DFT results

Q: What does r2SCAN give for Ba2ZrIrO6 (Fm-3m)?
A: The Ba 5d partial density of states at the Fermi level per eV per Ba atom is 0.054, the Zr 4d partial density of states at the Fermi level per eV per Zr atom is 0.041, the Ir 5d partial density of states at the Fermi level per eV per Ir atom is 2.04 and the O 2p partial density of states at the Fermi level per eV per O atom is 0.22.

Task: estimate the r2SCAN result for RuPtAl₂ (P4/mmm, #123).
Answer: magnitude of e²qQ/h at the Al site 3.51 MHz and max. NQR freq. (Al) 0.981 MHz

Q: What does r2SCAN+rVV10 give for wurtzite HgSe?
A: The density is 8.00 g/cm3, the signed distance to the hull of all other phases (positive above) is 29 meV/atom, the cohesive energy is 1.95 eV atom⁻¹ and the DOS at EF is 0.01 per eV per atom.
Measurements on HgSe (F-43m) find a density of 8.25 g/cm³ (300 K) and a cohesive energy of 344 kJ/mol (heats of formation).

Q: What does r2SCAN give for a Sn dopant on an Al site (8-fold site) in LaPt₄Al₃ (R3̄m, #166) (sublattice concentration 1/21)?
A: The density of states within about 0.4 eV of the Fermi energy is 0.272 states/eV per atom.

Task: estimate the r2SCAN+rVV10 result for C₁₆H₁₅ (P1̄, #2).
Answer: first-neighbor distance r(C–H) 1.09 Å and NN C–C separation 1.39 Å

Task: estimate the r2SCAN+rVV10 result for Ag4SbTe4 (C2/m).
Answer: electronic density of states N(EF) with SO coupling 0.34 per eV per atom

Task: estimate the r2SCAN result for a Se-vacancy complex in diamond cubic Si (Fd3̄m, #227).
Answer: (+/0) CTL above the VBM 0.32 eV and (0/-) CTL above the VBM 0.81 eV

Task: estimate the PET-OMAD-S (machine-learned potential) result for Rh3Zn2Bi (P-3m1).
Answer: volume 14.9 A^3/atom

Task: estimate the r2SCAN+rVV10 result for ordered CdSe₀.₂₅S₀.₇₅ (R3m, #160).
Answer: percentage lattice strain Δa/a at 1% volume dilatation 0.34 and linear strain along c (%) per 1% increase in volume 0.33

Q: What does r2SCAN+rVV10 shifted to the HSE06 gap give for RbPb2LaCl8 (Pmmm)?
A: The photon energy at which the direct absorption coefficient reaches 1 μm⁻¹ is 4.81 eV, the calculated E_onset − Eg is 0.44 eV, the photon energy at which the direct absorption coefficient reaches 10 μm⁻¹ is 5.09 eV, the direct contribution to the absorption coefficient at 589 nm is 0.00 per μm and the photovoltaic efficiency limit of a 0.5 μm film from direct optical transitions is 0.0 %.

Task: estimate the r2SCAN result for Mn₆Fe₇ (C2/m, #12).
Answer: bulk modulus K 106 GPa

Q: What does HSE06 give for Sb₄Te₃ (R3̄m, #166)?
A: The calculated HOMO-LUMO energy gap ΔEHL is 0.073 eV.

Task: estimate the r2SCAN with spin–orbit coupling result for free holes in Ba₂NbN₃ (C2/c, #15).
Answer: highest power factor normalised by the relaxation time at 600 K 12 ×10¹⁰ W/(m K² s)

Q: What does r2SCAN+rVV10 give for the trigonal Co₂AlSi₂(011̄1)/tetragonal Si₃Ge(112) [diamond structure (110)] interface (remark: this method failed a lab check: work of separation)?
A: The W_sep is 2.59 J/m2.

Q: What does r2SCAN give for BaYNiO₄ (I4mm, #107)?
A: The average on-site plus induced spin moment μs per Ni is 1 Bohr magnetons.

Task: estimate the r2SCAN+U result for ZnGaMoO₄ (R3m, #160).
Answer: maximum atomic magnetic moment μ_max 1.81 Bohr magnetons, μ0M 0.00 T and ferromagnetic stabilization energy relative to the lowest competing magnetic order -25 meV per magnetic atom

Task: estimate the r2SCAN result for Mg₃Pd₂Ga (Fd3̄m, #227).
Answer: Pd 4d partial density of states at the Fermi level per eV per Pd atom 0.21, Ga 4s partial density of states at the Fermi level per eV per Ga atom 0.088 and Ga 4p partial density of states at the Fermi level per eV per Ga atom 0.72

Q: What does rSCAN give for a neutral S-on-W antisite defect in a sheet of ordered W₀.₅Mo₀.₅S₂ (24-atom simulation cell)?
A: The conduction band minimum below the vacuum level is 5.32 eV.

Q: What does r2SCAN give for MnCuZnGa (Pmmm)?
A: The G is 63.0 GPa, the Young's modulus E is 159 GPa, the Poisson ratio is 0.26, the density is 7.85 g/cm3, the modulus of hydrostatic compression is 110 GPa and the elastic anisotropy (universal index) is 0.34.

Task: estimate the r2SCAN result for a (111) slab of Ca₃ZnO₄ (P4/mmm, #123) (terminated by half a plane of CaO, with CaO and ZnO beneath, from the bulk band edges).
Answer: surface ionisation energy 4.25 eV

Q: What does r2SCAN+U give for ZnCrF₅ (P2₁/c, #14)?
A: The conduction-band effective mass along c is 0.82 m_e and the electron effective mass along the b axis is 34 m_e.

Task: estimate the r2SCAN+rVV10 result for a-Al₀.₆₂Si₀.₃₈O₀.₇₉N₀.₆ (remark: a learned potential made the glass; this method failed its lab check; its conductivities tend to be low).
Answer: thermal conductivity (Allen-Feldman, 600 K) 1.61 W/mK

Q: What does r2SCAN give for a (0001) slab of Y₈CuAl₃ (P6₃mc, #186) (terminated by half a plane of Y, with Y beneath)?
A: The workfunction is 2.67 eV.

Q: What does r2SCAN+rVV10 give for Gd₈CrTe₁₃Cl (Cmc2₁, #36)?
A: The mean Bader charge on gadolinium atoms is 1.73 e, the mean Bader charge on chromium atoms is 1.04 e, the mean Bader charge on tellurium atoms is -1.09 e and the mean Bader charge on chlorine atoms is -0.80 e.

Q: What does r2SCAN give for Y₂Ru₂Zn₂C (C2/m, #12)?
A: The elastic tensor component C46 is 2.5 GPa.

Q: What does r2SCAN give for Hf2ZnAl5 (Pbam)?
A: The density is 7.00 g/cm3, the signed distance to the hull of all other phases (positive above) is 9 meV/atom, the cohesive energy is 4.44 eV atom⁻¹ and the DOS at EF is 0.28 per eV per atom.

Task: estimate the r2SCAN result for SrMnAl4 (Pmma).
Answer: Sr 4d partial density of states at the Fermi level per eV per Sr atom 0.29, Mn 3d partial density of states at the Fermi level per eV per Mn atom 0.81 and Al 3p partial density of states at the Fermi level per eV per Al atom 0.23

Task: estimate the r2SCAN result for Ca₂CoPO₆ (Fm3̄m, #225).
Answer: volume 9.9 A^3/atom

Q: What does r2SCAN give for CuNiSe2 (P-3m1)?
A: The maximum atomic magnetic moment μ_max is 1.02 Bohr magnetons, the μ0M is 0.19 T, the abs((N_↑ − N_↓)/(N_↑ + N_↓)) at EF is 65 % and the ferromagnetic stabilization energy relative to the lowest competing magnetic order is 38 meV per magnetic atom.

Q: What does r2SCAN give for the complex formed by a C dopant on a B site and a C dopant on a N site in hexagonal BN?
A: The lowest energy found relative to the nearest-neighbour configuration for defects 2.89 Å apart in charge state 0 is 1.74 eV and the lowest energy found relative to the nearest-neighbour configuration for defects 3.33 Å apart in charge state 0 is 2.24 eV.

Q: What does r2SCAN+rVV10 give for C₇H₁₄BrNO (P1̄, #2)?
A: The mean Bader charge on carbon atoms is 0.23 e, the mean Bader charge on hydrogen atoms is 0.10 e, the mean Bader charge on oxygen atoms is -1.12 e, the mean Bader charge on nitrogen atoms is -1.07 e and the mean Bader charge on bromine atoms is -0.75 e.

Task: estimate the HSE06 result for NaBiRhO₄ (Imma, #74).
Answer: calculated energy band gap 0.00 eV